DFT results

With r2SCAN+rVV10, we obtain for HfOS (I4/m) a net magnetization of 0.00 μB/atom. With DFT (r2SCAN), we obtain for NpCuPO (P4/nmm) (+0.8% uniaxial strain along [001]) a net magnetization of 0.78 μB/atom. Calculations on ordered Ba0.5Ca0.5Mn2As2 (Pm) (under biaxial strain of -1% in the (001) plane) with DFT-PBEsol (remark: doubtful: the result may have an error that comes from the set-up or the analysis) yield a net magnetization of 0.00 μB/atom. Calculations on CIPS (CuInP2S6) (Cc) with r2SCAN+rVV10 yield a net magnetization of 0.00 μB/atom.